Ba2SrSbO6 (space group R-3) by r2SCAN → density of states at the Fermi level 0.58 per eV per atom
Nb$_{2}$Si (space group I4/mcm) by r2SCAN → density of states at the Fermi level 0.60 per eV per atom
LaNiRh (space group Imma) by r2SCAN → density of states at the Fermi level 0.65 per eV per atom
Au6Ga2Sn (space group C2/m) by r2SCAN → density of states at the Fermi level 0.31 per eV per atom